| crystal | space group | theory | result |
|---|---|---|---|
| TlFe₂F₇ | #127 | r²SCAN+U | net moment 0.00 μB/formula unit |
| Mn₃Pt | #115 | r2SCAN | magnetic moment 0.00 μB/formula unit |
| CsKPuF6 | P-31c | r²SCAN+U | net moment 4.00 μB/formula unit |
| La₂MnRuGe₂ | #129 | r2SCAN | net moment 0.00 μB/formula unit |
| Ba₆Pb₂Ti₃SnO₁₈ | #8 | r2SCAN | magnetic moment per formula unit 0.00 μB |
| HgGaSbTe | #160 | HSEsol | magnetic moment per formula unit 0.00 μB |
| Lu2Po3 | R-3m | HSE06+D3 | total magnetic moment per formula unit 0.00 μB |
| Cu₁₂Zn₆GeSi₅Te₁₂S₁₂ | #5 | r²SCANh | total spin moment per formula unit 0.00 μB |
| ScMoGe | #129 | r2SCAN | magnetic moment per formula unit 0.00 μB |
| FeIn₂TiO₆ | #1 | r²SCAN+U | M_tot 0.00 μB per formula unit |
| Rb2NaVCl6 | Fm-3m | r²SCAN+U+rVV10 | total magnetic moment 2.0 μB/formula unit |
| A15 Nb₃Au | - | PBE0 | total spin moment 0.94 μB/formula unit |